Calculated properties

ordered Si0.25Ge0.75O2 [P-4] | LDA | volume of the unit cell: 171.6 Å³ | number of atoms in the cell: 12
ordered CdTe0.75S0.25 [P-43m] | PBE | unit cell volume: 272.0 Å³ | number of atoms in the cell: 8
Ni4PdPt [F-43m] | MACE-MPA-0 (machine-learned potential) | volume of the unit cell: 302.5 Å³ | number of atoms in the cell: 24
Al7Ti3 [C2/m] | MACE-MPA-0 (machine-learned potential) | volume of the unit cell: 314.1 Å³ | number of atoms in the cell: 20
CdSiPBi [I2_12_12_1] | AM05 | conventional cell volume (16 atoms): 422.0 Å³
double perovskite AlNaK2H6 | PBEsol+D3(BJ) | unit-cell volume: 484.6 Å³ | number of atoms in the cell: 40
ScCoGa4 [Cmcm] | r2SCAN | unit cell volume (Z = 4): 376.1 Å³
tetragonal hafnium(IV) oxide | LDA | cell volume: 63.56 Å³ | number of formula units Z: 2
Na2HgF6 [Pnnm] | r2SCAN | volume of the conventional unit cell: 284.9 Å³ | number of atoms in the cell: 18
MoHf2Ge2 [P4/mbm] | PBEsol | cell volume (Z = 2): 171.1 Å³
Al2Ni4TiSc [P4/mmm] | MACE-MPA-0 (machine-learned potential) | unit-cell volume (Z = 1): 106.1 Å³ | volume per atom: 13.27 Å³
Sc3SiTe2 [Immm] | r²SCAN+rVV10 | volume of the unit cell (Z = 2): 283.8 Å³
Zn2Pd3Y [P6_3/mmc] | r2SCAN | unit-cell volume (12 atoms): 202.6 Å³
Al2GaYN4 [C2/m] | LDA | cell volume V (Z = 2): 158.8 Å³
Zn4SSe2Te [Pmm2] | LDA | unit cell volume (8 atoms): 177.5 Å³
ordered Zn0.5Hg0.5S0.25Te0.75 [R3m] | PBEsol | cell volume (hexagonal axes, 24 atoms): 691.8 Å³ | volume per atom: 28.82 Å³
CaZrO3 (calcium zirconium trioxide) [Cmcm] | r2SCAN | unit cell volume: 252.7 Å³ | number of atoms in the cell: 20 | volume per atom: 12.63 Å³
AuCu3-type Ga3Sc | optB88-vdW | unit cell volume (Z = 1): 70.74 Å³
ZnAg2SiS4 [I-4] | HSE06 | unit cell volume: 336.4 Å³ | number of atoms in the cell: 16
SnFeNa2O4 [Pmn2_1] | PBE+U | unit-cell volume (Z = 2): 247.8 Å³
Bi2YO4Br [P4/mmm] | rev-vdW-DF2 | unit cell volume: 139.4 Å³ | number of atoms in the cell: 8
Y2SiAlC [P4/mmm] | vdW-DF2 | cell volume V: 99.83 Å³ | number of atoms in the cell: 5
BiNi5TaSe [Cmmm] | r²SCAN+rVV10 | cell volume: 500.8 Å³ | number of atoms in the cell: 32
rutile tin(IV) oxide [P4_2/mnm] | PET-MAD-S 1.6 (machine-learned potential) | unit cell volume (6 atoms): 72.52 Å³
NaSbSe2 [R-3m] | LDA | unit cell volume (hexagonal axes, 12 atoms): 292.4 Å³
Y2CaO4 [Fd-3m] | PBEsol | cell volume: 869.6 Å³ | number of formula units Z: 8
Zn3Mg2Se5 [I-4m2] | r2SCAN | cell volume V: 482.5 Å³ | number of formula units Z: 2
face-centered cubic columbium | rSCAN | unit cell volume: 74.31 Å³ | number of atoms in the cell: 4
Cu2Al [Cmcm] | BEEF-vdW | volume of the conventional unit cell (12 atoms): 155.8 Å³
Cd2As3I [C2/c] | r²SCAN+rVV10 | cell volume V (24 atoms): 638.6 Å³
YScAg4 [P4/mmm] | r2SCAN | unit cell volume (Z = 1): 119.3 Å³
SiTe (silicon monotelluride) [Cmc2_1] | optB86b-vdW | unit cell volume (Z = 4): 225.5 Å³